V4GeC2P [P-6m2]
functional: r2SCAN meta-GGA
absorption cross section per particle volume (C_abs/V) for a small sphere immersed in water, 400 to 700 nm: 14 μm²/μm³
absorption cross section per particle volume (C_abs/V) for a small sphere immersed in water, 700 to 1350 nm: 4.6 μm²/μm³

LaRhPt [P-6m2]
functional: r2SCAN meta-GGA
absorption cross section per particle volume (C_abs/V) for a small sphere immersed in water, 400 to 700 nm: 10 μm²/μm³
absorption cross section per particle volume (C_abs/V) for a small sphere immersed in water, 700 to 1350 nm: 2.4 μm²/μm³